DFT results

compound	symmetry	functional	remark	result
trigonal Ta7WSi16	P3121	DFT-PBEsol	-	unit cell volume 1020 Å³; number of formula units Z 3
K3Ta2NbO9	Cmmm	DFT-HSE06	-	unit cell volume (30 atoms) 379.6 Å³
rhombohedral CsRbH2	R-3m	PET-OMat-S (machine-learned potential)	-	unit cell volume (hexagonal axes) 364.3 Å³; number of formula units Z 3
SiC	Pmm2	GFN1-xTB (tight binding)	-	unit cell volume 135.9 Å³; number of atoms in the cell 12; volume per atom 11.33 Å³
monoclinic FeO(OH)·H2O	P21	r2SCAN+U+rVV10	-	unit cell volume (Z = 2) 103.0 Å³
monoclinic CoV2Se4	C2/m	SevenNet-l3i5 (machine-learned potential)	-	unit cell volume 237.5 Å³; number of formula units Z 2
tetragonal Cs2MgPbTe4	I-42m	r2SCAN+rVV10	-	unit cell volume (Z = 2) 625.9 Å³
cubic Ca6TiO8	Fm-3m	DFT-r2SCAN	-	unit cell volume 834.6 Å³; number of formula units Z 4
β-V2O5	-	HSE06+D3(BJ)	-	unit cell volume (14 atoms) 155.8 Å³
rock-salt PbTe	Fm-3m	GFN1-xTB (tight binding)	-	unit cell volume (8 atoms) 241.6 Å³
L10 TiRh	-	DFT-r2SCAN	-	unit cell volume 29.60 Å³; number of atoms in the cell 2; volume per atom 14.80 Å³
monoclinic Pb4S3Te	C2/m	r2SCAN+rVV10+SOC	-	unit cell volume 445.6 Å³; number of atoms in the cell 16
rhombohedral In4NP3	R3m	GFN1-xTB (tight binding)	-	unit cell volume (hexagonal axes, Z = 3) 584.7 Å³
hexagonal NiMoP2	P63/mmc	optB88-vdW	-	unit cell volume 111.0 Å³; number of formula units Z 2
tetragonal FeCl2	P42/mnm	MACE-MPA-0 (machine-learned potential)	not the ground state	unit cell volume 133.8 Å³; number of formula units Z 2; volume per atom 22.30 Å³
filled skutterudite YbFe4P12	-	DFT-r2SCAN	-	unit cell volume 467.5 Å³; number of formula units Z 2